ScSnIO$_6$ [P312] was studied in r²SCAN, where its volume of the unit cell equals 111.0 Å³, its number of formula units Z equals 1 and its volume per atom equals 12.33 Å³.
LiCaC$_2$N [Pnma] was studied in r2SCAN+rVV10, where its volume of the unit cell equals 251.0 Å³ and its number of atoms in the cell equals 20.
Pt2Co3Si4 [P3m1] was studied in GGA-PBEsol, where its volume of the unit cell equals 121.4 Å³, its number of formula units Z equals 1 and its volume per atom equals 13.49 Å³.
TiAg$_2$F$_8$ [P-3m1] was studied in GGA-PBEsol, where its volume of the unit cell (11 atoms) equals 152.9 Å³.
Within r²SCAN, HfSTe [F-43m] is found to have a volume of the unit cell of 1358 Å³ and a number of atoms in the cell of 48.
BaSrNBr [R3m] was studied in GGA-PBE, where its volume of the unit cell (hexagonal axes) equals 335.7 Å³ and its number of atoms in the cell equals 12.
Ba3Au [R-3m] was studied in LDA, where its volume of the unit cell (hexagonal axes, 12 atoms) equals 526.6 Å³.
NaLuS$_2$ [C2/m] was studied in PET-OMAD-S (machine-learned potential), where its volume of the unit cell equals 169.8 Å³ and its number of atoms in the cell equals 8.
La2Sc2BiSb [I4mm] was studied in r2SCAN+rVV10, where its volume of the unit cell equals 351.4 Å³ and its number of formula units Z equals 2.
La$_6$Rh$_5$ [Pnnm] was studied in r²SCAN, where its volume of the unit cell equals 594.0 Å³ and its number of formula units Z equals 2.
Within r2SCAN+U, Ba$_8$Ca$_8$Mo$_7$SeF$_{56}$ [P1] is found to have a volume of the unit cell of 1211 Å³ and a number of formula units Z of 1.
TiHfZrTaSe$_8$ [P2/m] was studied in vdW-DF2, where its volume of the unit cell (12 atoms) equals 321.0 Å³ and its volume per atom equals 26.75 Å³.
GaAl$_2$PN$_4$ [I-42m] was studied in GGA-PBEsol, where its volume of the unit cell (16 atoms) equals 176.4 Å³.
Within r²SCAN, CaCo$_2$RuB$_2$ [Cmmm] is found to have a volume of the unit cell (12 atoms) of 138.4 Å³.
Within PBEsol+D4, CaC2-type SrC$_2$ is found to have a volume of the unit cell of 109.0 Å³, a number of atoms in the cell of 6 and a volume per atom of 18.17 Å³.
Zr$_5$C$_2$N$_3$ [C2/m] was studied in r²SCAN, where its volume of the unit cell (20 atoms) equals 249.6 Å³.
MgCu$_2$SiSe$_3$Te [Cm] was studied in HSEsol+SOC, where its volume of the unit cell (Z = 2) equals 365.8 Å³.
YPtAl [P-62m] was studied in r²SCAN, where its volume of the unit cell equals 176.7 Å³ and its number of atoms in the cell equals 9.
NbSI2 [P1] was studied in r2SCAN+rVV10, where its volume of the unit cell equals 744.2 Å³ and its number of atoms in the cell equals 24.
Within r²SCAN, SrLaZn2 [Fm-3m] is found to have a volume of the unit cell (Z = 4) of 441.0 Å³ and a volume per atom of 27.56 Å³.
Within PET-OMat-S (machine-learned potential), Li$_2$AgCl$_3$ [Immm] is found to have a volume of the unit cell (Z = 2) of 229.4 Å³ and a volume per atom of 19.11 Å³.
Within PET-OMat-S (machine-learned potential), Hf3CoNi2P3 [Amm2] is found to have a volume of the unit cell (18 atoms) of 251.1 Å³.
KTaO2 [P63/mmc] was studied in HSE, where its volume of the unit cell equals 100.2 Å³, its number of formula units Z equals 2 and its volume per atom equals 12.53 Å³.
Fe$_2$PtPd [Cmmm] was studied in EAM (force field), where its volume of the unit cell (Z = 2) equals 103.8 Å³.